First-principles data

formula; space group; system; method; remark; result
AlInLi₂Se₄; #82; -; LDA; -; m_e* 0.24 m_e
Zr2ON2; P1; -; r²SCAN; -; "elastic constant C44 101 GPa; elastic constant C55 97.0 GPa; elastic constant C66 96.5 GPa; elastic constant C14 1.5 GPa; elastic constant C15 1.9 GPa; elastic constant C16 -0.8 GPa"
sodium cobalt carbonophosphate; #4; -; r2SCAN+U; -; "hydrostatic pressure coefficient of the energy gap -5.2 meV/GPa; computed volume deformation potential of the band gap a_V 0.36 eV; computed slope of the minimum direct gap vs. ln(V/V_0) 0.35 eV; logarithmic volume derivative of the magnetic moment 0.02; bulk modulus (K) 68.9 GPa"
NbP₂S₈; #118; temp. 600 K; r²SCAN; -; "ω at 50% κ_ph accumulation 38 1/cm; ω at 90% κ_ph accumulation 90 1/cm"
AuLa₃Rh; #63; -; r²SCAN; -; "principal EFG component V_zz at the Rh site 1.90 ×10²¹ V/m²; η_Q(Rh) 0.38"
IrMg₃; #62; -; r²SCAN; -; "CIE L* 81; a* value 1; yellowness (b*) 1; chroma (C*_ab) 1"
AsPSiZn; #24; -; r²SCAN; signs depend on the cell's orientation; "r63 2.40 pm/V; r41 2.39 pm/V; r52 2.31 pm/V"
HfMoB2; Amm2; -; r²SCAN; -; DOS(E_F) (with SOC) 0.13 per eV per atom